## Sn₂Te₃ [Pnma, #62]
HSE06 results
unit-cell volume (Z = 4): 673.4 Å³

## Sr2InRhO5 [Cmc21]
r2SCAN results
unit cell volume (Z = 4): 500.8 Å³